## Hf2TiC3 (space group P-3m1, #164), O interstitial (O_i)
r²SCAN results
net cell magnetic moment change ΔM for one added O atom: 0.00 Bohr magnetons